Simulation summary

monoclinic ordered Al<sub>0.5</sub>In<sub>0.5</sub>Bi<sub>2</sub>Se<sub>4</sub> in P2/m, No. 10, +1% [100] uniaxial strain by DFT (r2SCAN) → distance from In to its farthest first-shell neighbor 2.828 angstrom, average transverse strain -0.398 %